- Y₃Pt₂AuZn₃ [P6̄2m]: r²SCAN width of the hyperbolic frequency range 0.00 eV, ⟨ε2^inter⟩ (800–2500 nm) 40
- Zn₂Ga₈Al [C2/m]: r²SCAN width of the hyperbolic frequency range 0.00 eV, ⟨ε2^inter⟩ (800–2500 nm) 75